Calculated properties

cubic GaCo2Hf (Fm-3m); r2SCAN meta-GGA (remark: other calculations of this phase find no net moment); magnetic moment per formula unit 1.03 μB
tetragonal Co4CrHf5 (P4/mmm); HSE06 hybrid DFT (remark: another spin order may be lower); magnetic moment per formula unit 6.61 μB
NiClBr (R3m); DFT-LDA (remark: other calculations of this phase find no net moment); magnetic moment per formula unit 2.00 μB
monoclinic Ga2O3 (C2/c); HSE06 hybrid DFT; magnetic moment per formula unit 0.00 μB
chalcopyrite SnCdP2; HSE06+D3; magnetic moment per formula unit 0.00 μB
orthorhombic Ru2Sc7Te2 (Imm2); DFT (PBEsol); magnetic moment per formula unit 0.00 μB
tetragonal ReNb10RhSr8Tl4O40 (P4/m); r2SCAN meta-GGA; magnetic moment per formula unit 0.00 μB
Zr6MnFe (Amm2); r2SCAN meta-GGA; magnetic moment per formula unit 3.38 μB
zb-MnAs; r2SCAN meta-GGA; magnetic moment per formula unit 4.0 μB
monoclinic PSCl (P21/c); HSE06+D3; magnetic moment per formula unit 0.00 μB
CoNi3P8 (R-3); r2SCAN meta-GGA; magnetic moment per formula unit 0.00 μB
trigonal PtVSe4 (P-3m1); DFT-LDA (remark: another spin order may be lower); magnetic moment per formula unit 1.21 μB
trigonal AlSiCN (P3m1); r2SCAN meta-GGA; magnetic moment per formula unit 0.00 μB
monoclinic GaAgSi2As4 (Pc); r2SCAN meta-GGA; magnetic moment per formula unit 0.00 μB
Ag2AlO(BO3) (P-3); r2SCAN meta-GGA; magnetic moment per formula unit 0.00 μB
tetragonal CoFe2YC (P4/mmm); HSE06 hybrid DFT (remark: another spin order may be lower); magnetic moment per formula unit 6.20 μB
CaVSiO5 (P21/c); r2SCAN meta-GGA; magnetic moment per formula unit 0.00 μB
TlGeS (P-3m1); r2SCAN+rVV10; magnetic moment per formula unit 0.00 μB
monoclinic ULa2O6 (C2/m); r2SCAN meta-GGA; magnetic moment per formula unit 0.00 μB
tetragonal AgRh6Cr (P4/mmm); WC; magnetic moment per formula unit 0.47 μB
orthorhombic InMnSr2O5 (Ima2); r2SCAN meta-GGA; magnetic moment per formula unit 0.00 μB
monoclinic InIrMg4 (C2/c); r2SCAN meta-GGA; magnetic moment per formula unit 0.00 μB
tetragonal Zn2VTi5 (I4/mmm); r2SCAN meta-GGA; magnetic moment per formula unit 2.06 μB
tetragonal Rh2PtNi5 (I4/mmm); r2SCAN meta-GGA (remark: another spin order may be lower); magnetic moment per formula unit 6.69 μB